Simulation summary

compound & symmetry & theory & result \\
\hline
CoFe3O6 & R3 & PBE & unit cell volume (hexagonal axes, Z = 3) 291.3 Å³ \\
Ta3W2Ru & P4/mmm, No. 123 & PBEsol & cell volume V 97.19 Å³; number of formula units Z 1; volume per atom 16.20 Å³ \\
K2TeCl4 & I4/mmm, No. 139 & r2SCAN+rVV10 & unit cell volume 417.6 Å³; number of atoms in the cell 14 \\
LiMgAuIn & F-43m, No. 216 & PBEsol & unit-cell volume (16 atoms) 281.0 Å³; volume per atom 17.56 Å³ \\